Computed values

According to PET-OMat-S (machine-learned potential), GaAlAgLiS4 in I-4 has a volume of the unit cell (Z = 2) of 337.3 Å³.
At the hybrid DFT (HSE06) level, Sc2BiO2 in I4/mmm shows a conventional cell volume (Z = 2) of 170.7 Å³.
At the SevenNet-0 (machine-learned potential) level, Fe2CoPd in P4/mmm shows a unit cell volume (4 atoms) of 50.99 Å³.
According to DFT (r2SCAN), Hf2Ti4Ga3C3 in C2/c has a unit cell volume of 684.5 Å³, a number of atoms in the cell of 48 and a volume per atom of 14.26 Å³.
According to DFT (r2SCAN), LaAg2 in P6/mmm has a conventional cell volume (Z = 1) of 74.13 Å³ and a volume per atom of 24.71 Å³.
At the r²SCAN+rVV10 level, Pb3Na in Pm-3m shows a unit cell volume (Z = 1) of 114.6 Å³.
According to DFT (r2SCAN), NiCo5Ir in Cmcm (remark: doubtful) has a unit cell volume (28 atoms) of 318.0 Å³.
According to WC, PdLi in R-3m has a unit-cell volume (hexagonal axes, Z = 3) of 81.32 Å³.
At the r²SCAN+U level, gaspéite (NiCO3) shows a conventional cell volume (hexagonal axes) of 270.0 Å³ and a number of atoms in the cell of 30.
At the r²SCAN+rVV10 level, PbBi2Se4 in R-3m shows a conventional cell volume (hexagonal axes, 21 atoms) of 608.8 Å³.
At the PET-MAD-S 1.6 (machine-learned potential) level, AlTaZrC in P-3m1 shows a unit cell volume of 125.9 Å³, a number of formula units Z of 2 and a volume per atom of 15.74 Å³.
At the r²SCAN+rVV10 level, Na2TbInCl6 in R3 shows a unit-cell volume (hexagonal axes) of 826.8 Å³ and a number of atoms in the cell of 30.